First-principles data

Task: estimate the r2SCAN result for Ba3CaSn2O6 [P-3m1].
Answer: electric field gradient Vzz at O 4.41 ×10²¹ V/m², quadrupole asymmetry parameter for oxygen 0.49, O quadrupolar coupling constant CQ (absolute value) 2.73 MHz and highest O NQR frequency 0.785 MHz

Q: What does r2SCAN give for Pd₂Ag₂Bi [C2/m]?
A: The electric field gradient Vzz at Pd is 3.52 ×10²¹ V/m², the quadrupole asymmetry parameter for palladium is 0.97, the Pd quadrupolar coupling constant CQ (absolute value) is 56.2 MHz, the highest Pd NQR frequency is 14.9 MHz, the electric field gradient Vzz at Ag is 3.21 ×10²¹ V/m² and the quadrupole asymmetry parameter for silver is 0.17.

Q: What does r2SCAN give for Ba₂Sr₃In₄ [P3̄m1]?
A: The electric field gradient Vzz at Ba is -0.40 ×10²¹ V/m², the quadrupole asymmetry parameter for barium is 0.00, the Ba quadrupolar coupling constant CQ (absolute value) is 2.26 MHz and the highest Ba NQR frequency is 1.13 MHz.

Q: What does r2SCAN give for LaMn₂GeN [Cmcm]?
A: The electric field gradient Vzz at La is -8.02 ×10²¹ V/m², the quadrupole asymmetry parameter for lanthanum is 0.00, the La quadrupolar coupling constant CQ (absolute value) is 39.9 MHz, the highest La NQR frequency is 8.56 MHz, the electric field gradient Vzz at Mn is -4.54 ×10²¹ V/m² and the quadrupole asymmetry parameter for manganese is 0.74.

Q: What does r²SCAN+U give for TlCu₅V₃O₁₃ [P1̄]?
A: The electric field gradient Vzz at Tl is -2.96 ×10²¹ V/m² and the quadrupole asymmetry parameter for thallium is 0.67.

Q: What does r2SCAN give for Zr₂WZn [P4/mmm]?
A: The electric field gradient Vzz at Zn is -0.83 ×10²¹ V/m², the quadrupole asymmetry parameter for zinc is 0.00, the Zn quadrupolar coupling constant CQ (absolute value) is 2.45 MHz and the highest Zn NQR frequency is 0.736 MHz.

Task: estimate the r²SCAN+rVV10 result for C₁₆H₁₂Cl₄N₂ [P2₁/c].
Answer: electric field gradient Vzz at N -9.39 ×10²¹ V/m², quadrupole asymmetry parameter for nitrogen 0.27, N quadrupolar coupling constant CQ (absolute value) 4.64 MHz and highest N NQR frequency 3.80 MHz

Task: estimate the r2SCAN result for SrCo₂Ga [P6₃/mmc].
Answer: electric field gradient Vzz at Sr -11.5 ×10²¹ V/m², quadrupole asymmetry parameter for strontium 0.00, Sr quadrupolar coupling constant CQ (absolute value) 84.9 MHz, highest Sr NQR frequency 14.1 MHz, electric field gradient Vzz at Co 2.03 ×10²¹ V/m² and quadrupole asymmetry parameter for cobalt 0.00

Task: estimate the r2SCAN result for Cu₅ZnGaAl₂ [Cmc2₁].
Answer: electric field gradient Vzz at Zn 1.80 ×10²¹ V/m², quadrupole asymmetry parameter for zinc 0.65, Zn quadrupolar coupling constant CQ (absolute value) 5.32 MHz, highest Zn NQR frequency 1.49 MHz, electric field gradient Vzz at Ga -7.86 ×10²¹ V/m² and quadrupole asymmetry parameter for gallium 0.08

Q: What does r2SCAN give for V₁₂FeSn₃ [Pmmm]?
A: The electric field gradient Vzz at Fe is -0.80 ×10²¹ V/m² and the quadrupole asymmetry parameter for iron is 0.87.

Q: What does r²SCAN+U give for BiCu3Ni4O12 [Im-3]?
A: The electric field gradient Vzz at Bi is 0.00 ×10²¹ V/m², the electric field gradient Vzz at Cu is -12.6 ×10²¹ V/m², the quadrupole asymmetry parameter for copper is 0.18, the Cu quadrupolar coupling constant CQ (absolute value) is 67.0 MHz, the highest Cu NQR frequency is 33.7 MHz and the electric field gradient Vzz at Ni is -1.38 ×10²¹ V/m².

Task: estimate the r²SCAN+rVV10 result for InSnSe₂ [I4mm].
Answer: electric field gradient Vzz at In -7.28 ×10²¹ V/m², quadrupole asymmetry parameter for indium 0.00, In quadrupolar coupling constant CQ (absolute value) 136 MHz, highest In NQR frequency 22.6 MHz, electric field gradient Vzz at Sn -14.1 ×10²¹ V/m² and quadrupole asymmetry parameter for tin 0.00